Calculations on LiCaGaN2 [P2_1/c, No. 14] with r2SCAN meta-GGA yield a F_vib including zero-point energy at 50 K of 68 meV per atom, a F_vib including zero-point energy at 100 K of 67 meV per atom, a F_vib including zero-point energy at 200 K of 60 meV per atom, a F_vib including zero-point energy at 298 K of 46 meV per atom, a F_vib including zero-point energy at 600 K of -33 meV per atom and a F_vib including zero-point energy at 1000 K of -193 meV per atom. With r2SCAN meta-GGA, we obtain for ZrAgAl2 [P4/mmm] a 400–700 nm absorption cross section per volume of a sphere in water in the small-particle limit of 14 μm²/μm³ and a 700–1350 nm absorption cross section per volume of a sphere in water in the small-particle limit of 7.7 μm²/μm³. Calculations on NaSrSb [F-43m, No. 216] with PET-MAD-S 1.6 (machine-learned potential) yield a ΔH_f of -0.99 eV/atom. Calculations on BaAuIn [P-62m, No. 189] with r2SCAN meta-GGA yield a stiffness coefficient c11 of 46.2 GPa, a stiffness coefficient c12 of 26.0 GPa, a stiffness coefficient c13 of 42.4 GPa, a stiffness coefficient c33 of 65.3 GPa and a stiffness coefficient c44 of 27.1 GPa. Calculations on Mg2AuGa2 [C2/m] with r2SCAN meta-GGA yield a stiffness coefficient c44 of 27.2 GPa, a stiffness coefficient c55 of 41.6 GPa, a stiffness coefficient c66 of 26.0 GPa, a stiffness coefficient c15 of 0.9 GPa, a stiffness coefficient c25 of 10.7 GPa and a stiffness coefficient c35 of -3.2 GPa. Calculations on Sr3Ni2O5 [Cmcm, No. 63] (no spin) with r2SCAN meta-GGA yield a V/N of 13.9 Å^3/atom. With HSE06 + SOC, we obtain for free carriers (electrons) in MgNb2O6 [C2/m, No. 12] a max. power factor/τ (T = 300 K) of 37 ×10¹⁰ W/(m K² s), a max. power factor/τ (T = 600 K) of 58 ×10¹⁰ W/(m K² s) and a max. power factor/τ (T = 900 K) of 62 ×10¹⁰ W/(m K² s). Calculations on FrRbTe5 [Cm, No. 8] with r2SCAN+rVV10 yield a NN Te–Te separation of 2.79 Å, a nearest-neighbour Rb–Te distance of 3.81 Å and a nearest-neighbour Fr–Te distance of 3.83 Å. With r2SCAN meta-GGA, we obtain for SnGe7Si4 [P1, No. 1] (+1.6% biaxial strain in the (001) plane, other dimensions held) a lowest q = 0 optical phonon frequency ν_opt (minus sign if imaginary) of 68.74 cm⁻¹. Calculations on MnCo [Imma, No. 74] with r2SCAN meta-GGA yield a 3d-projected electron count per Mn site in the occupied bands of 5.7, an occupied Mn 3d band centre relative to E_F of -2.12 eV, a 3d-projected electron count per Co site in the occupied bands of 7.8 and an occupied Co 3d band centre relative to E_F of -2.19 eV. With HSE06 + SOC, we obtain for Zn0.375Cd0.625Se/Zn0.25Cd0.1875Mg0.5625Se on InP(001) a band offset CBM(Zn0.25Cd0.1875Mg0.5625Se) − CBM(Zn0.375Cd0.625Se) of 0.618 eV, a band offset VBM(Zn0.375Cd0.625Se) − VBM(Zn0.25Cd0.1875Mg0.5625Se) of 0.462 eV, a calculated bandgap of Zn0.375Cd0.625Se of 1.62 eV and a calculated bandgap of Zn0.25Cd0.1875Mg0.5625Se of 2.70 eV. With r2SCAN+SOC, we obtain for Ti2Ru2CN [Imm2, No. 44] (remark: doubtful: it includes the strain energy of another functional's geometry) a ΔH_f of -0.56 eV/atom.